Calculated properties

| Crystal | Space group | Functional | Remark | E_form [eV atom⁻¹] |
|---|---|---|---|---|
| triclinic Nb2FeO6 | #1 | r2SCAN+U | - | -2.64 |
| orthorhombic MgRb2Se2 | #72 | r2SCAN+rVV10 | - | -1.46 |
| rhombohedral FeCa9O10 | #166 | r2SCAN+U | - | -3.10 |
| orthorhombic Ta2InSe4 | #44 | r2SCAN+rVV10 | - | -0.83 |
| tetragonal SnGe4Si | #119 | PBEsol | - | 0.05 |
| tetragonal BiPd2Dy5 | #140 | r2SCAN | - | -0.78 |
| ScZrTiAl3 | R-3m | r2SCAN | - | -0.49 |
| monoclinic Ti2Ba2SiO8 | #7 | r2SCAN | - | -3.31 |
| NbRu3B | Pm-3m | PBE | - | -0.27 |
| rhombohedral Rh2Ge3Te3 | #148 | r2SCAN | - | -0.39 |
| NbVRe2 | Fm-3m | PBE | - | -0.27 |
| half-Heusler MgNaP | - | r2SCAN+rVV10 | - | -0.67 |
| tetragonal In2BaTe4 | #97 | r2SCAN | - | -0.97 |
| NbRh3 | Pm-3m | BLYP | doubtful: it includes the strain energy of another functional's geometry | -0.43 |
| antiperovskite InSc3N | #221 | r2SCAN | - | -1.27 |
| LiTaO2 | R3m | r2SCAN | - | -2.56 |